Calculated properties

formula, space group, functional, result
Ga15MnCu16Se24S8, P1, r2SCAN, modulus of rigidity (G) 31 GPa; Young's modulus 81 GPa
Ga4RbCs3H4, Pm, HSE06, theoretical band-gap energy 0.0 eV